Task: estimate the PBEsol+DMFT at 1200 K result for SrCrTeO6 (space group Cc) (double counting: following, kelvin: 1200).
Answer: relative DMFT spectral weight of the magnetic ions at the poorer gap edge (taken as 0 for no gap or a gap set by a wide band) 0.0 %